{"formula": "tetragonal YNiCdSi₂", "sg": "No. 119", "case": "at the lattice parameters of YNiZnSi₂", "xc": "MACE-MPA-0 (machine-learned potential)", "remark": "without LO-TO splitting", "ω_max(Γ) [cm-1]": 540}
{"formula": "Ca3Pd4Al4", "sg": "I-43m", "xc": "DFT-r2SCAN", "bare plasma frequency ω_pl [eV]": 3.67, "Fermi velocity v_F (rms) [×10⁵ m/s]": 4.83, "bulk resistivity × electron mean free path [×10⁻¹⁶ Ω m²]": 18.5}